Simulation summary

## BaMgF$_{4}$ (010) [Cmc2$_{1}$] on top of CaCrO$_{4}$ (101) [I4$_{1}$/amd]
r²SCAN+rVV10 results
work of separation (WoS): 0.86 J/m²
shortest interatomic distance across the interface: 2.21 angstrom
interface dipole: 1.37 eV

## Ca$_{2}$C (P4$_{2}$/mnm)
r²SCAN results
density: 2.13 g/cm³
energy relative to the most stable decomposition products: 383 meV per atom
cohesive energy: 3.70 eV per atom
DOS at the Fermi level: 0.18 per eV per atom

## Rb$_{2}$S$_{2}$ (P$\bar{6}$2m), Se-for-S substitution (SeS), 4h site at (1/3, 2/3, 0.18), under growth conditions most favorable to the defect
r²SCAN+rVV10 with HSE06 band edges results
remark: further charges may be stable
E$_{form}$ at the VBM (q = 0): 0.12 eV

## Ti$_{4}$La$_{4}$CaO$_{15}$ (P$\bar{3}$c1)
PBEsol results
electronic contribution to the dielectric constant: 6.12
lowest zone-centre optical mode frequency: 37 1/cm
highest zone-centre phonon wavenumber with the longitudinal-optical (LO) correction: 771 1/cm
mean polar phonon frequency: 87 1/cm